formula & symmetry & theory & remark & result \\
\hline
triclinic AgRuO₄ & P1̄, No. 2 & r2SCAN & - & net magnetic moment 0.00 μB/formula unit \\
Pt5Ni & Pm & HSE06 & doubtful; another spin order may be lower & total magnetic moment 2.27 μB per formula unit \\
trigonal KCuIr₂S₄ & P3̄m1, No. 164 & r2SCAN & - & magnetic moment 0.00 μB per formula unit \\
orthorhombic Cs₂PdTe₂ & Pbam, No. 55 & r2SCAN+rVV10 & - & magnetic moment 0.00 μB per formula unit \\